Computed values

Compound, Space group, Method, Result
NiPtZn₄Li₂, "R-3m, rhombohedral", PET-OMat-S (machine-learned potential), volume of the unit cell (hexagonal axes) 323.0 Å³; number of formula units Z 3
AlCuTi₂, "P2₁/m, monoclinic", PBEsol, volume of the unit cell 119.4 Å³; number of atoms in the cell 8
K₄TeO₅, "P-1, triclinic", PBEsol, volume of the unit cell (20 atoms) 333.6 Å³
CoGa2, P4/mmm, PBEsol, volume of the unit cell (Z = 1) 44.04 Å³